First-principles data

| formula | space group | method | theoretical band gap including spin-orbit coupling [eV] |
|---|---|---|---|
| orthorhombic Nb2HfSi | No. 63 | r²SCAN | 0.00 |